formula	symmetry	functional	remark	result
orthorhombic Hg3Zn2Te5	Imm2	hybrid DFT (HSE06)	-	volume of the conventional unit cell 652.9 Å³; number of formula units Z 2; volume per atom 32.64 Å³
orthorhombic AuCoSn8	C222	DFT-PBEsol	-	volume of the conventional unit cell 461.7 Å³; number of formula units Z 2
trigonal Li24CuZn7P4	P3m1	DFT (r2SCAN)	-	volume of the conventional unit cell 500.8 Å³; number of atoms in the cell 36; volume per atom 13.91 Å³
tetragonal Pt4Al	I4/m	DFT (r2SCAN)	-	volume of the conventional unit cell 150.0 Å³; number of atoms in the cell 10
triclinic K4(H3AsO4)(HSO4)2(SO4)	P-1	DFT (r2SCAN)	-	volume of the conventional unit cell (Z = 2) 790.0 Å³; volume per atom 13.62 Å³
Li2Ni31O32	R-3m	r²SCAN+U	-	volume of the conventional unit cell (hexagonal axes) 1773 Å³; number of atoms in the cell 195; volume per atom 9.090 Å³
rhombohedral Ga2AlAs3	R3	PBE+D3(BJ)	-	volume of the conventional unit cell (hexagonal axes) 837.2 Å³; number of formula units Z 6
tetragonal NiAgIn4	I422	DFT (r2SCAN)	-	volume of the conventional unit cell (Z = 2) 243.7 Å³
monoclinic Ca2GeO4 (calcium orthogermanate)	P21/c	MACE-MPA-0 (machine-learned potential)	-	volume of the conventional unit cell 417.9 Å³; number of formula units Z 4
hexagonal Zr3Ag2PdAl3	P-62m	DFT (r2SCAN)	-	volume of the conventional unit cell (9 atoms) 164.9 Å³; volume per atom 18.33 Å³
α-PbO2-type germanium dioxide	-	PET-OMat-S (machine-learned potential)	-	volume of the conventional unit cell 114.6 Å³; number of atoms in the cell 12
monoclinic Co4(C2O4)(PO4)2·2H2O	P21/c	r²SCAN+U+rVV10	-	volume of the conventional unit cell (Z = 2) 512.2 Å³
orthorhombic Cs2GeTe2	Ibam	hybrid DFT (HSE06)	-	volume of the conventional unit cell 946.7 Å³; number of atoms in the cell 20
orthorhombic SrCaSn2O6	Pmn21	rigid-ion Morse (force field)	-	volume of the conventional unit cell 257.0 Å³; number of formula units Z 2
monoclinic Lu2Ge2O7 (lutetium pyrogermanate)	C2/m	DFT (r2SCAN)	-	volume of the conventional unit cell (22 atoms) 300.6 Å³
monoclinic AgPd7	C2/m	DFT (r2SCAN)	-	volume of the conventional unit cell (Z = 2) 243.3 Å³
tetragonal V2Mo3H	I-4m2	DFT-PBEsol	-	volume of the conventional unit cell (12 atoms) 148.4 Å³; volume per atom 12.37 Å³
tetragonal Ta3MoW4	P4/mmm	PET-OMAD-S (machine-learned potential)	-	volume of the conventional unit cell (Z = 1) 130.2 Å³; volume per atom 16.27 Å³
monoclinic Ca3Sn2PbTe6	C2/m	DFT-PBEsol	-	volume of the conventional unit cell (Z = 2) 760.4 Å³; volume per atom 31.68 Å³
orthorhombic Ba2Bi2Se7	Imma	MACE-MPA-0 (machine-learned potential)	-	volume of the conventional unit cell (44 atoms) 1463 Å³
cubic Sr2NF (strontium nitride fluoride)	Fd-3m	r²SCAN+D4	-	volume of the conventional unit cell (64 atoms) 1196 Å³
orthorhombic CsNdCdTe3	Cmcm	r²SCAN+rVV10	-	volume of the conventional unit cell (Z = 4) 919.9 Å³
hexagonal YF3 (yttrium fluoride)	P63/mmc	SevenNet-0 (machine-learned potential)	-	volume of the conventional unit cell 95.98 Å³; number of atoms in the cell 8
rhombohedral RbV3O6F	R-3	PBE+U	-	volume of the conventional unit cell (hexagonal axes) 795.3 Å³; number of atoms in the cell 66; volume per atom 12.05 Å³
rhombohedral Fe3AlO6	R3	DFT (r2SCAN)	-	volume of the conventional unit cell (hexagonal axes) 289.2 Å³; number of atoms in the cell 30; volume per atom 9.640 Å³
A-type cerium(III) oxide	-	DFT (r2SCAN)	-	volume of the conventional unit cell (5 atoms) 78.70 Å³
trigonal SrRh2O6	P-31m	DFT-PBEsol	doubtful	volume of the conventional unit cell (Z = 1) 121.2 Å³
Y5ZrZn6	Immm	DFT (r2SCAN)	-	volume of the conventional unit cell 522.6 Å³; number of atoms in the cell 24; volume per atom 21.77 Å³
cotunnite hafnium oxide	-	DFT-PBEsol	-	volume of the conventional unit cell 117.5 Å³; number of formula units Z 4; volume per atom 9.789 Å³
trigonal Al2Mo	P-3m1	PET-OMAD-S (machine-learned potential)	-	volume of the conventional unit cell (Z = 1) 44.70 Å³; volume per atom 14.90 Å³
TiN (titanium nitride)	-	DFT (r2SCAN)	-	volume of the conventional unit cell (8 atoms) 75.84 Å³; volume per atom 9.480 Å³
Li6MgF8	Fm-3m	DFT-PBEsol	-	volume of the conventional unit cell 543.8 Å³; number of atoms in the cell 60